Calculated properties

* bilayer VO(OH)2: r2SCAN+rVV10 (remark: this method failed a lab check: normal stiffness) normal stiffness 259 GPa/nm
* bilayer PtSeS: r2SCAN+rVV10 normal stiffness 41.3 GPa/nm, tangential interface stiffness (K_t) 38.2 GPa/nm, vdW gap between facing atomic planes 2.76 Å
* bilayer PtTe: r2SCAN+rVV10 normal stiffness 107.5 GPa/nm, tangential interface stiffness (K_t) 42.8 GPa/nm, vdW gap between facing atomic planes 2.743 Å